First-principles data

Cs3GdHg3O6 (cesium gadolinium mercury oxide) (R-3m, #166) by PBE => total magnetic moment 7.00 μB per formula unit
LiLuSn2N4 (lithium lutetium tin nitride) (P2/m, #10) by r2SCAN => total magnetic moment 0.00 μB per formula unit